DFT results

Compound	System	Functional	Remark	Result
ThOS (001) contacted by Fe3O4 (100)	-	r2SCAN+rVV10 with HSE06 band edges	this method failed a lab check: a barrier's change between two metals on one substrate	electron barrier -0.264 eV; hole barrier 2.11 eV
Pm-3m RuAl(110) on P21/m ZrS3(001)	-	r2SCAN+rVV10 with HSE06 band edges	this method failed a lab check: a barrier's change between two metals on one substrate	electron barrier 0.38 eV; hole barrier 1.58 eV
interface between VPd2 and AlN (0001)	-	r2SCAN with HSE06 band edges	this method failed its lab check	electron barrier 2.81 eV; hole barrier 2.80 eV
SrBiO3 (10-1) contacted by Mo (110)	-	r2SCAN+rVV10 with HSE06 band edges	this method failed a lab check: a barrier's change between two metals on one substrate	electron barrier -0.05 eV; hole barrier 1.14 eV
CaS (100) contacted by Ir (100)	-	r2SCAN+rVV10 with HSE06 band edges	this method failed a lab check: a barrier's change between two metals on one substrate	electron barrier 0.933 eV; hole barrier 2.46 eV
NbGe2 on GaAs(110)	-	r2SCAN with HSE06 band edges	this method failed a lab check: a barrier's change between two contacts on one III–V crystal; this method failed a lab check: a barrier's change between two nitrides or other such compounds on Si or Ge	electron barrier 0.459 eV; hole barrier 0.766 eV
interface between HfSi2 and Si (111), with Au segregation	-	r2SCAN with HSE06 band edges	this method failed its lab check	electron barrier 0.60 eV; hole barrier 0.52 eV
HfTe2 contact to 1L-MoTe2	-	r2SCAN+rVV10 with HSE06 band edges	this method failed a lab check: a barrier's change between two contacts, against spectra	electron barrier 1.072 eV; hole barrier 0.304 eV
NiAl (110)/zinc blende-type BP (110)	-	r2SCAN+rVV10 with HSE06 band edges	-	electron barrier 1.19 eV
interface between Sc5Si3 and AlN (000-1)	-	r2SCAN with HSE06 band edges	this method failed its lab check	electron barrier 2.63 eV; hole barrier 2.98 eV
P63/mmc Re(10-10) on Fm-3m BaO(100)	-	r2SCAN+rVV10 with HSE06 band edges	this method failed a lab check: a barrier's change between two metals on one substrate	electron barrier 0.0815 eV; hole barrier 3.15 eV
Co on AlSb(001)	-	r2SCAN with HSE06 band edges	this method failed a lab check: a barrier's change between two contacts on one III–V crystal; this method failed a lab check: a barrier's change between two nitrides or other such compounds on Si or Ge	electron barrier 1.05 eV; hole barrier 0.52 eV
(0001)-oriented Er3Si5 contact on (111)-oriented silicon, with boron substituted for silicon at the interface	1.3×10¹⁴ cm⁻²	DFT (r2SCAN)	another sort of site lies lower; an idealized interface; this method failed its lab check	electron barrier 0.63 eV; hole barrier 0.15 eV
interface between Ta2AlC and AlSb (001)	-	r2SCAN with HSE06 band edges	this method failed its lab check	electron barrier 0.68 eV; hole barrier 0.89 eV
interface between LaSe and 6H-SiC (0001)	-	r2SCAN with HSE06 band edges	this method failed its lab check	electron barrier 1.64 eV; hole barrier 1.27 eV
Au (100) contact to 1L-ZrS2	-	r2SCAN+rVV10 with HSE06 band edges	this method failed a lab check: a barrier's change between two contacts, against spectra	electron barrier 0.357 eV; hole barrier 1.629 eV
interface between LaTe and AlN (000-1)	-	r2SCAN with HSE06 band edges	this method failed its lab check	electron barrier 2.80 eV; hole barrier 2.81 eV
Ta (110) contact to 1L-α-In2Se3 (octahedral In down)	-	r2SCAN+rVV10 with HSE06 band edges	the sheet didn't stay whole; this method failed a lab check: a barrier's change between two contacts, against spectra	electron barrier 0.562 eV; hole barrier 0.976 eV
Fm-3m Pt(111) on Pnma SrCaSi(001)	-	r2SCAN+rVV10 with HSE06 band edges	this method failed a lab check: a barrier's change between two metals on one substrate	electron barrier 0.60 eV; hole barrier 0.24 eV
Y0.6Mg0.4O1.3 in contact with GaN	-	r2SCAN with hybrid band edges	a learned potential made the glass; this method failed a lab check: barrier for electrons	electron barrier 1.353 eV
amorphous Sr0.7Ta0.3O1.45 on GaN	-	r2SCAN with hybrid band edges	a learned potential made the glass; this method failed a lab check: barrier for electrons	electron barrier 1.515 eV
interface between Sn and CdZnTe2 (110)	-	r2SCAN with HSE06 band edges	this method failed a lab check: a barrier's change between two contacts on one III–V crystal; this method failed a lab check: a barrier's change between two nitrides or other such compounds on Si or Ge	electron barrier 0.72 eV; hole barrier 0.76 eV
Fm-3m ZrN(100) on R-3m B(01-12)	-	r2SCAN+rVV10 with HSE06 band edges	this method failed a lab check: a barrier's change between two metals on one substrate	electron barrier 1.86 eV; hole barrier 0.193 eV
Fm-3m TiN(100) on Amm2 BaTiO3(100)	-	r2SCAN+rVV10 with HSE06 band edges	this method failed a lab check: a barrier's change between two metals on one substrate	electron barrier 0.17 eV; hole barrier 3.35 eV